First-principles data

r²SCAN predicts that trigonal B9C2N9 in P3m1, #156 has a unit cell volume (Z = 1) of 117.4 Å³. PBEsol predicts that monoclinic PtSeTe in C2/m, #12 has a cell volume V (Z = 4) of 270.6 Å³. r²SCAN gives tetragonal In2Ga2PSb3 in P-4m2, #115 a volume of the conventional unit cell of 236.5 Å³, a number of formula units Z of 1 and a volume per atom of 29.56 Å³. r²SCAN gives hexagonal Nb4AlSnC2 in P-6m2, #187 a cell volume V (Z = 1) of 121.7 Å³ and a volume per atom of 15.22 Å³. PBEsol predicts that CoSi2 in Pnnm has a cell volume V (6 atoms) of 78.37 Å³. r2SCAN+rVV10 predicts that orthorhombic BiCuTiO4 in Pca21, #29 has a conventional cell volume of 374.6 Å³ and a number of formula units Z of 4. r²SCAN predicts that K2Li2HfSe4 in C2/m has a cell volume V of 436.0 Å³ and a number of formula units Z of 2. r2SCAN+rVV10 gives monoclinic RbCuZrTe3 in P21/m, #11 a cell volume V of 377.4 Å³ and a number of formula units Z of 2.